Calculated properties

Calculations on AgCd₂InS₄ (space group Cm) (pair: Ag Cd) with PET-MAD scaled to r2SCAN, in a cluster expansion on structures that the potential relaxed and DFT didn't yield a DFT-scaled disordering temperature from a machine-learning potential's cluster expansion of 530 K, an antisite fraction at 1000 K (MLIP cluster expansion scaled to DFT) of 38.8 % and an E_ord (MLIP-CE, scaled to DFT) of 19 meV per atom.